Calculated properties

| Formula | Symmetry | System | Method | Result |
|---|---|---|---|---|
| IrNi<sub>3</sub>La<sub>2</sub>Ge<sub>4</sub> | P-4m2 | - | DFT-r2SCAN | compression modulus 128 GPa |
| MgTi2O4 | I41/a | - | r2SCAN+U | average volume per atom 11 A^3/atom |
| Ti<sub>4</sub>LiN<sub>4</sub> | I4/m | - | DFT-r2SCAN | average volume per atom 11 A^3/atom |
| AlInZn<sub>3</sub>O<sub>6</sub> | R3m | calculated at 600 K | DFT-r2SCAN | median mean free path (MFP) of heat-conducting phonons 48 nm; thermal-conductivity-weighted median phonon group velocity 2.9 km/s; median phonon scattering time for heat-carrying modes 15 ps |
| chromium silicon telluride (CrSiTe<sub>3</sub>) | R-3 | - | r2SCAN+rVV10 | magnitude of the spin contribution to the chromium magnetic moment in the presence of SOC 3.21 Bohr magnetons; net spin moment with SOC 3.01 μB per formula unit |
| Ta<sub>3</sub>Cu<sub>2</sub> | P-3m1 | - | DFT-PBEsol | lowest q = 0 optical phonon frequency ν<sub>opt</sub> (minus sign if imaginary) 67.00 cm-1 |
| CuNb3O8 | P21/c | (001) surface | DFT-r2SCAN | surface energy γ 0.7 J/m2 |
| P-3m1 PtSe2(0001) on I41/a CaZnF4(112) | - | - | r2SCAN+rVV10 | shortest interatomic distance across the interface 2.84 Å; interface dipole (ID) -1.04 eV |